Simulation summary

DFT (PBEsol) predicts that A-lanthana has a conventional cell volume (Z = 1) of 80.03 Å³. DFT (PBEsol) predicts that Ta₂NbHfN₄ (Pmm2) has a conventional cell volume (Z = 1) of 87.01 Å³. DFT (r2SCAN) gives LaPtCuSn₂ (P4/nmm) a conventional cell volume of 221.7 Å³ and a number of atoms in the cell of 10. r2SCAN+rVV10 gives SiSF₈ (P2₁/m) a conventional cell volume of 264.4 Å³ and a number of atoms in the cell of 20. PET-OMat-S (machine-learned potential) gives Hf₃C₂N (Immm) a conventional cell volume of 147.0 Å³ and a number of formula units Z of 2. rev-vdW-DF2 gives Sn4S2OSe3Te2 (Pm) a conventional cell volume (12 atoms) of 303.5 Å³. r2SCANh gives TlLa₁₆In₁₄IrO₄₈ (P1̄) a conventional cell volume (80 atoms) of 1115 Å³. DFT (r2SCAN) gives Bi₃Te₂S₂ (C2/m) a conventional cell volume (Z = 2) of 469.5 Å³. PET-OMat-S (machine-learned potential) predicts that MnFePt₆ (P4/mmm) has a conventional cell volume of 120.2 Å³ and a number of atoms in the cell of 8. DFT (r2SCAN) gives Ba₂Bi₂Si₄O₁₃ (C2/c) a conventional cell volume (84 atoms) of 1212 Å³. DFT (r2SCAN) predicts that NiCo₂SiGe (P6̄m2) has a conventional cell volume of 60.03 Å³, a number of formula units Z of 1 and a volume per atom of 12.01 Å³. rigid-ion Morse (force field) gives delafossite cuprous aluminate (R3̄m) a conventional cell volume (hexagonal axes) of 118.1 Å³ and a number of formula units Z of 3. PBE+D3 predicts that chalcopyrite copper gallium diselenide has a conventional cell volume of 353.7 Å³, a number of formula units Z of 4 and a volume per atom of 22.11 Å³. DFT (r2SCAN) predicts that SrCaZnF6 (Cmcm) has a conventional cell volume of 483.5 Å³ and a number of formula units Z of 4. DFT (r2SCAN) gives YbPuGe₂O₇ (C2) a conventional cell volume of 315.5 Å³, a number of atoms in the cell of 22 and a volume per atom of 14.34 Å³. DFT (r2SCAN) predicts that CaScNi₂Ge₂ (P3̄m1) has a conventional cell volume (Z = 1) of 104.6 Å³.